DFT results

| Compound | Symmetry | Theory | Result |
|---|---|---|---|
| Sc-Rh-Ni-In compound ScRhNiIn | F-43m | LAK | unit-cell volume (16 atoms) 267.5 Å³ |
| ordered Mg<sub>0.5</sub>Cd<sub>0.5</sub>Te<sub>0.75</sub>S<sub>0.25</sub> | Cm | SOGGA | unit-cell volume 490.0 Å³; number of atoms in the cell 16 |
| GeO<sub>4</sub>V | P-42<sub>1</sub>m | r²SCAN+U | unit-cell volume (Z = 2) 114.7 Å³ |
| RuAsSe | P21/c | r²SCAN+rVV10 | unit-cell volume 211.7 Å³; number of formula units Z 4; volume per atom 17.64 Å³ |
| Bi<sub>2</sub>In<sub>4</sub>Mn<sub>3</sub>Te<sub>8</sub>Zn<sub>2</sub> | P-3m1 | r²SCAN+rVV10 | unit-cell volume (19 atoms) 617.7 Å³; volume per atom 32.51 Å³ |
| Br<sub>4</sub>O<sub>4</sub>ScY<sub>3</sub> | Amm2 | vdW-DF3-opt2 | unit-cell volume 467.8 Å³; number of atoms in the cell 24; volume per atom 19.49 Å³ |
| Cs2Cd2Br3F3 | R-3m | SevenNet-0 (machine-learned potential) | unit-cell volume (hexagonal axes, Z = 3) 807.9 Å³ |
| Np-Au-Cd compound NpAu<sub>2</sub>Cd<sub>2</sub> | C2/m | r2SCAN | unit-cell volume (Z = 2) 220.1 Å³ |
| Mo-Ni compound Mo<sub>2</sub>Ni | I4/mcm | PBEsol | unit-cell volume 164.7 Å³; number of formula units Z 4 |
| NaBeAs (sodium beryllium arsenide) | P4/nmm | HSE06 | unit-cell volume 103.4 Å³; number of formula units Z 2; volume per atom 17.24 Å³ |
| ordered Sr<sub>0.5</sub>Ca<sub>0.5</sub>SnO<sub>3</sub> | Fm-3m | rigid-ion Morse (force field) | unit-cell volume (40 atoms) 528.3 Å³ |
| CaN<sub>3</sub>O<sub>3</sub>ScTa<sub>2</sub> | R3 | HSE06 | unit-cell volume (hexagonal axes) 361.2 Å³; number of formula units Z 3 |
| ordered Mg<sub>0.5</sub>Zn<sub>0.5</sub>Se | P3m1 | MS2 | unit-cell volume (4 atoms) 97.65 Å³ |
| ordered InP<sub>0.25</sub>As<sub>0.75</sub> | C2/m | HSE06 | unit-cell volume 356.4 Å³; number of atoms in the cell 16; volume per atom 22.28 Å³ |
| FeCr<sub>2</sub>S<sub>4</sub> (iron chromium sulfide) | C2/m | r²SCAN+rVV10 | unit-cell volume 187.4 Å³; number of formula units Z 2 |
| Ag<sub>2</sub>GeS<sub>4</sub>Sr | I222 | LDA | unit-cell volume (Z = 2) 335.3 Å³ |